Calculated properties

Hf3Zn3N (Fd-3m)
functional: r2SCAN meta-GGA
average phonon frequency of the Hf atoms: 124 cm⁻¹
average phonon frequency of the Zn atoms: 160 cm⁻¹
average phonon frequency of the N atoms: 493 cm⁻¹